Computed values

monoclinic La6Ge2PSe3 (C2/m, No. 12) by r²SCAN+rVV10 -> reflectance at a wavelength of 450 nm 32 %, reflectance at a wavelength of 550 nm 28 %, reflectance at a wavelength of 633 nm 28 %, reflectance at a wavelength of 650 nm 29 %
tetragonal UOTe (uranium oxide telluride) (P4/nmm, No. 129) by DFT (r2SCAN) -> reflectance at a wavelength of 450 nm 34 %, reflectance at a wavelength of 550 nm 36 %, reflectance at a wavelength of 633 nm 37 %, reflectance at a wavelength of 650 nm 37 %
hexagonal Sc2Co3Ru (P6_3/mmc, No. 194) by DFT (r2SCAN) -> reflectance at a wavelength of 450 nm 55 %, reflectance at a wavelength of 550 nm 58 %, reflectance at a wavelength of 633 nm 60 %, reflectance at a wavelength of 650 nm 60 %
rhombohedral Au3Sb2 (R-3m, No. 166) by DFT (r2SCAN) -> reflectance at a wavelength of 450 nm 81 %, reflectance at a wavelength of 550 nm 84 %, reflectance at a wavelength of 633 nm 83 %, reflectance at a wavelength of 650 nm 82 %
tetragonal Ca2NiRh3Sn4 (P-4m2, No. 115) by DFT (r2SCAN) -> reflectance at a wavelength of 450 nm 45 %, reflectance at a wavelength of 550 nm 57 %, reflectance at a wavelength of 633 nm 60 %, reflectance at a wavelength of 650 nm 61 %
CeReB4 (Pbam) by DFT (r2SCAN) -> reflectance at a wavelength of 450 nm 45 %, reflectance at a wavelength of 550 nm 47 %, reflectance at a wavelength of 633 nm 45 %, reflectance at a wavelength of 650 nm 46 %
tetragonal Ba2CaAg2 (P4/mbm, No. 127) by DFT (r2SCAN) -> reflectance at a wavelength of 450 nm 42 %, reflectance at a wavelength of 550 nm 52 %, reflectance at a wavelength of 633 nm 65 %, reflectance at a wavelength of 650 nm 66 %
tetragonal Y3Ni2Ru (P4/mmm, No. 123) by DFT (r2SCAN) -> reflectance at a wavelength of 450 nm 43 %, reflectance at a wavelength of 550 nm 45 %, reflectance at a wavelength of 633 nm 54 %, reflectance at a wavelength of 650 nm 55 %
Zr5Pd (Cmmm) by DFT (r2SCAN) -> reflectance at a wavelength of 450 nm 54 %, reflectance at a wavelength of 550 nm 57 %, reflectance at a wavelength of 633 nm 64 %, reflectance at a wavelength of 650 nm 65 %
hexagonal La10Sb3Te3 (P-62m, No. 189) by r²SCAN+rVV10 -> reflectance at a wavelength of 450 nm 32 %, reflectance at a wavelength of 550 nm 27 %, reflectance at a wavelength of 633 nm 43 %, reflectance at a wavelength of 650 nm 46 %
Mg5PdPt4 (P4/mmm) by DFT (r2SCAN) -> reflectance at a wavelength of 450 nm 61 %, reflectance at a wavelength of 550 nm 61 %, reflectance at a wavelength of 633 nm 67 %, reflectance at a wavelength of 650 nm 67 %
orthorhombic La2GaAl3 (Pmm2, No. 25) by DFT (r2SCAN) -> reflectance at a wavelength of 450 nm 49 %, reflectance at a wavelength of 550 nm 46 %, reflectance at a wavelength of 633 nm 46 %, reflectance at a wavelength of 650 nm 46 %
PaCrAl (C2/m) by DFT (r2SCAN) -> reflectance at a wavelength of 450 nm 54 %, reflectance at a wavelength of 550 nm 58 %, reflectance at a wavelength of 633 nm 57 %, reflectance at a wavelength of 650 nm 58 %
Y2Rh4ZnGe3 (P-4m2) by DFT (r2SCAN) -> reflectance at a wavelength of 450 nm 48 %, reflectance at a wavelength of 550 nm 52 %, reflectance at a wavelength of 633 nm 52 %, reflectance at a wavelength of 650 nm 53 %
Sr3Pd2P4 (C2/m) by DFT (r2SCAN) -> reflectance at a wavelength of 450 nm 37 %, reflectance at a wavelength of 550 nm 35 %, reflectance at a wavelength of 633 nm 35 %, reflectance at a wavelength of 650 nm 35 %
Sc2Ni2Al (C2/c) by DFT (r2SCAN) -> reflectance at a wavelength of 450 nm 52 %, reflectance at a wavelength of 550 nm 52 %, reflectance at a wavelength of 633 nm 55 %, reflectance at a wavelength of 650 nm 56 %